Calculated properties

r2SCAN meta-GGA predicts that FeIn8Y2 (P4/mmm) has a magnetic moment of 0.00 μB per atom.